DFT results

At the r2SCAN+rVV10 level, Pb<sub>2</sub>TeI<sub>2</sub> (space group R-3m, rhombohedral) shows a lowest optical-branch frequency at the BZ center (negative for an imaginary mode) of 39.63 1/cm. At the HSE06 level, Ti<sub>2</sub>N<sub>2</sub>O (space group I4/mmm, tetragonal) shows a lowest optical-branch frequency at the BZ center (negative for an imaginary mode) of 214.5 1/cm. According to r2SCAN, Cs2SeCl4Br2 (space group I4/mmm) (+3% biaxial strain in the (001) plane) has a lowest optical-branch frequency at the BZ center (negative for an imaginary mode) of 39.54 1/cm, an average high-frequency dielectric constant of 3.405, an orientationally averaged refractive index in the long-wavelength limit of 1.845 and a refractive index difference n<sub>e</sub> − n<sub>o</sub> of 0.103. According to LDA, Cu<sub>2</sub>CaGeTe<sub>4</sub> (space group I-42m, tetragonal) (remark: doubtful: differences from other cells or methods may come from unequal k-meshes, smearings or other settings) has a lowest optical-branch frequency at the BZ center (negative for an imaginary mode) of 16.43 1/cm. According to MACE-MPA-0 (machine-learned potential), LaYSbTe (space group R3m, rhombohedral) has a lowest optical-branch frequency at the BZ center (negative for an imaginary mode) of 96.62 1/cm. At the PBEsol level, BaScSiF (space group P4/nmm, tetragonal) ((100) plane strained biaxially by -1.5%) shows a lowest optical-branch frequency at the BZ center (negative for an imaginary mode) of 67.43 1/cm. According to PBEsol, BaNiRhGe<sub>2</sub> (space group I-4m2, tetragonal) has a lowest optical-branch frequency at the BZ center (negative for an imaginary mode) of 94.59 1/cm, a phonon-limited in-plane resistivity ρ<sub>ab</sub> at 300 K of 37.09 μΩ·cm, a phonon contribution to the c-axis resistivity at 300 K of 61.22 μΩ·cm, an electron-phonon coupling parameter of 0.433 and an electron mean free path λ (300 K) of 4.019 nm. At the PET-OMat-S (machine-learned potential) level, La<sub>2</sub>AsTe (space group R-3m, rhombohedral) ((11-20) plane strained biaxially by +0.5%) shows a lowest optical-branch frequency at the BZ center (negative for an imaginary mode) of 92.93 1/cm. According to PET-OMAD-S (machine-learned potential), SrCd<sub>2</sub>InGe (space group I4mm, tetragonal) has a lowest optical-branch frequency at the BZ center (negative for an imaginary mode) of 39.14 1/cm. At the PET-OMAD-S+D3(BJ) (machine-learned potential) level, AgAuCl<sub>4</sub> (space group C2/c, monoclinic) ((001) plane strained biaxially by +2%) shows a lowest optical-branch frequency at the BZ center (negative for an imaginary mode) of 29.42 1/cm. At the PET-OMat-S (machine-learned potential) level, In<sub>2</sub>SnS (space group I-42d, tetragonal) (ε = +2.25% along [110], all other strain components zero) shows a lowest optical-branch frequency at the BZ center (negative for an imaginary mode) of 33.90 1/cm. According to r2SCAN, CaMg<sub>2</sub>Cd<sub>2</sub> (space group I4/mmm, tetragonal) (lattice fixed to that of CaMg<sub>2</sub>Zn<sub>2</sub>) has a lowest optical-branch frequency at the BZ center (negative for an imaginary mode) of 78.42 1/cm.